First-principles data

When InN (P63mc) is measured, the standard entropy is 10.4 cal/(mol K) (298.15 K). When InN (wurtzite, P63mc) is measured, the linear thermal expansion coefficient is 3.8 10⁻⁶/K (298 K) and the heat capacity is 41.8 J/(mol K) (300 K). Within GGA-PBEsol, InN in F-43m is found to have a mean linear thermal expansion coefficient at 300 K of 3.859 10⁻⁶/K, a mean Grüneisen parameter at 300 K of 0.745, a heat capacity at constant pressure at 300 K of 39.32 J/(mol K) and an entropy at 298.15 K of 45.86 J/(mol K).